Simulation summary

Compound & Space group & Theory & Remark & Total magnetic moment [μB per formula unit] \\
\hline
Ga$_{6}$RhSr & No. 123 & DFT-r2SCAN & - & 0.00 \\
Pb3O4 & P42/mbc & r2SCAN+rVV10 & - & 0.00 \\
Al$_{3}$TiScC$_{4}$ & No. 186 & DFT-r2SCAN & - & 0.00 \\
MoNiCa$_{2}$O$_{6}$ & No. 123 & r2SCAN+U & - & 0.00 \\
Au$_{2}$Gd & No. 74 & DFT-r2SCAN & - & 7.47 \\
CuNi$_{2}$Co$_{2}$ & No. 160 & DFT-r2SCAN & - & 4.88 \\
Ag$_{3}$CsTe$_{3}$ & No. 223 & DFT-r2SCAN & - & 0.00 \\
MnAg$_{3}$F$_{7}$ & No. 8 & optB88-vdW & other calculations of this phase find no net moment & 2.96 \\
OsCd$_{2}$K$_{3}$O$_{6}$ & No. 12 & DFT-r2SCAN & - & 0.00 \\
lithium metavanadate & No. 2 & DFT-r2SCAN & - & 0.00 \\
CuTi$_{2}$N & No. 194 & r2SCAN+rVV10 & - & 0.00 \\
In$_{3}$O & No. 164 & DFT-r2SCAN & - & 0.00 \\
Fe$_{3}$CsO$_{4}$ & No. 141 & r2SCAN+U & - & 0.00 \\
Cu3Au-type Pt$_{3}$V & - & vdW-DF-cx & doubtful & 1.24 \\
Ni$_{3}$Fe$_{3}$Mn$_{2}$ & No. 166 & DFT-r2SCAN & - & 18.9 \\
CoFe$_{3}$ & No. 129 & DFT-r2SCAN & - & 9.89 \\
C$_{6}$H$_{8}$FeKN$_{3}$O$_{10}$ & No. 13 & r2SCAN+U+rVV10 & - & 0.00 \\
InZn$_{2}$SbO$_{6}$ & No. 146 & DFT-r2SCAN & - & 0.00 \\
GaPd$_{2}$Th & No. 62 & DFT-r2SCAN & - & 0.00 \\
IrLa$_{2}$ & No. 225 & DFT-r2SCAN & - & 0.00 \\
Fe$_{2}$BiRbO$_{5}$ & No. 123 & r2SCAN+U & - & 0.00 \\
Pd$_{44}$Fe$_{15}$P & No. 83 & DFT-r2SCAN & - & 66.08 \\
potassium hexabromoosmate & No. 12 & DFT-HSE06 & other calculations of this phase find no net moment & 2.00 \\
Rh2Co & C2/m & DFT-PBEsol & another spin order may be lower & 2.21 \\